[optB88-vdW] InBa2SbSe5 in Cmc21, orthorhombic: volume of the unit cell (Z = 4) = 1097 Å³
[r²SCAN] AlGaAg2Se4 in I-4, tetragonal: unit-cell volume = 395.8 Å³, number of formula units Z = 2
[GGA-PBE] TiPdSi2 in Pmc21: unit cell volume (8 atoms) = 119.9 Å³
[r2SCAN+SOC] NbTi3SiC2 in Cmcm, orthorhombic: volume of the unit cell (28 atoms) = 361.2 Å³
[LDA] Fe2Mn in P-3m1, trigonal: cell volume V (Z = 1) = 29.34 Å³, volume per atom = 9.779 Å³
[r²SCAN] InSb in P63/mmc, hexagonal: volume of the conventional unit cell (Z = 2) = 114.1 Å³
[Stillinger-Weber (force field)] Cd8SSe7 in Pm, monoclinic: unit-cell volume = 437.0 Å³, number of formula units Z = 1
[HSE] CrVO4-type InPO4: unit cell volume = 294.2 Å³, number of formula units Z = 4, volume per atom = 12.26 Å³
[PET-OMat-S+D3(BJ) (machine-learned potential)] AlIn2As3 in C2, monoclinic: cell volume = 634.4 Å³, number of atoms in the cell = 24, volume per atom = 26.43 Å³
[GFN1-xTB (tight binding)] TiWS3Se in P3m1: volume of the unit cell = 103.5 Å³, number of formula units Z = 1
[r²SCAN] KCO2H in Cmcm, orthorhombic: unit cell volume (20 atoms) = 272.4 Å³
[SevenNet-l3i5 (machine-learned potential)] LiBrF6 in R-3m, rhombohedral: volume of the unit cell (hexagonal axes, Z = 3) = 375.1 Å³
[MS-PBEl] NiAs-type BaO in P63/mmc: unit cell volume = 83.58 Å³, number of formula units Z = 2
[GGA-PBEsol] CdTe in Cmc21, orthorhombic: volume of the unit cell = 273.9 Å³, number of formula units Z = 4, volume per atom = 34.24 Å³
[rev-vdW-DF2] Y6Si2CI6 in C2/m, monoclinic: unit-cell volume (30 atoms) = 904.3 Å³
[vdW-DF-cx] Al6P5As in R3, rhombohedral: unit cell volume (hexagonal axes) = 769.2 Å³, number of atoms in the cell = 36
[GGA-PBE] ordered Si1.5Ge3.5C in Cm, monoclinic: unit-cell volume (24 atoms) = 448.6 Å³, volume per atom = 18.69 Å³
[PET-OMat-S (machine-learned potential)] Al2RuBiO6 in R3, rhombohedral: unit cell volume (hexagonal axes, Z = 3) = 323.1 Å³
[r²SCAN] K3SrPu2O9 in Cm: cell volume V = 488.1 Å³, number of formula units Z = 2, volume per atom = 16.27 Å³
[r²SCAN] Sc9Bi3N8 in P-3m1, trigonal: unit-cell volume = 298.6 Å³, number of atoms in the cell = 20
[LDA] In2Ga2PSb3 in R-3m: unit cell volume (hexagonal axes) = 550.7 Å³, number of formula units Z = 3
[MACE-MPA-0 (machine-learned potential)] NbSrSbS6 in P312, trigonal: unit cell volume = 234.3 Å³, number of formula units Z = 1
[vdW-DF2] RhSi in P21/c, monoclinic: cell volume (8 atoms) = 119.3 Å³
[GGA-PBEsol] Sn2CuAuPd4 in Amm2, orthorhombic: unit cell volume = 253.2 Å³, number of atoms in the cell = 16
[HSE06+D3] IrSc2Bi3O9 in P-3, trigonal: volume of the conventional unit cell (30 atoms) = 442.2 Å³
[r²SCAN] TlNaF4 in P63mc, hexagonal: conventional cell volume (12 atoms) = 163.2 Å³
[AM05] Ag2MoO4 in Fd-3m: cell volume (Z = 8) = 795.8 Å³
[GGA-PBE] YCo9Si4 in I4/mcm: cell volume (56 atoms) = 676.5 Å³, volume per atom = 12.08 Å³
[r2SCAN+SOC] HgZn4S5 in I-4: volume of the unit cell = 412.6 Å³, number of formula units Z = 2
[r²SCAN] Pd2CoFe in Cm, monoclinic: unit cell volume = 107.3 Å³, number of atoms in the cell = 8
[SevenNet-0+D3(BJ) (machine-learned potential)] Sc4O4I3Br in Cm, monoclinic: unit cell volume = 514.4 Å³, number of atoms in the cell = 24, volume per atom = 21.43 Å³
[r²SCAN] ZnSiO3 in C2/c, monoclinic: unit-cell volume (20 atoms) = 214.6 Å³